First-principles data

Task: estimate the r²SCAN+rVV10 result for monoclinic ZrHf2S6 (#12).
Answer: vibrational free energy at 50 K 39 meV per atom, vibrational free energy at 100 K 36 meV per atom, vibrational free energy at 200 K 20 meV per atom, vibrational free energy at 298 K -5 meV per atom, vibrational free energy at 600 K -125 meV per atom and vibrational free energy at 1000 K -343 meV per atom